First-principles data

Formula	Space group	Case	Method	Remark	Result
amorphous As23Se41Te36	-	-	r2SCAN with HSE06's shift	a learned potential made the glass	refractive index at 1550 nm 3.726
Hg3Zn3Se5Te	P3m1	-	revTPSS	doubtful: it includes the strain energy of another functional's geometry	formation energy -0.3 eV per atom
Fe2CaSi4O12	C2	at a temperature of 600 K	r2SCAN+U	-	frequency below which heat is carried in 100 nm grains (50%) 90 cm-1; frequency below which heat is carried in 100 nm grains (90%) 405 cm-1
BiGaNi5	P4/mmm	-	r2SCAN meta-GGA	-	permittivity at 633 nm (ε1) -12; permittivity at 633 nm (ε2) 20
SnMoP2O8	C2/m	-	r2SCAN+U	-	nearest neighbours (P–O) 1.50 Å; nearest neighbours (Mo–O) 1.96 Å; nearest neighbours (Sn–O) 2.48 Å
Be4CdS2Se3	Imm2	under uniaxial strain of -1.5% in the [010] direction	CAM-B3LYP	-	theoretical band gap 5.9 eV
Ho3ONSe2	C2/m	-	r2SCAN meta-GGA	-	volume 20 Å³ per atom
NbLaSe4	I41/a	-	r2SCAN meta-GGA	-	hole mass (harmonic mean over directions) 0.945 m_e
K2TiO3	Cmcm	-	r2SCAN meta-GGA	-	depth of the self-trapped electron's level 1.58 eV; electron self-trapping energy 0.59 eV; self-trapping energy of an electron on a metal or metalloid 0.59 eV
amorphous Si0.558C0.442:H (14 at.% H, ρ = 2.254 g/cm³)	-	-	r2SCAN+rVV10	a learned potential made the glass	Young's modulus 151.585 GPa; mean bond length 1.956 Å; formation energy 0.197 eV/atom; pressure -6.152 GPa
Al5Ag5La2	Pmmm	-	r2SCAN meta-GGA	-	resistivity times mean free path along worst axis 19.7 ×10⁻¹⁶ Ω m²
Al4PAs3	Amm2	-	PET-OMAD-S (machine-learned potential)	-	lowest optical phonon at the zone centre (negative if imaginary) 66.81 cm⁻¹; mean lattice thermal conductivity at 300 K 43.06 W/(m K); mean lattice thermal conductivity at 300 K with a single isotope of each element 43.06 W/(m K)